Calculated properties

## LaFe2GeSi (I4mm)
r²SCAN results
shear modulus G: 58.5 GPa
Young's modulus: 148 GPa
ν: 0.27
D_calc: 6.58 g/cm^3
incompressibility K: 105 GPa
universal elastic anisotropy index: 0.16

## Zr2CuGa3 (Cm)
r²SCAN results
shear modulus G: 76 GPa
Young's modulus: 190 GPa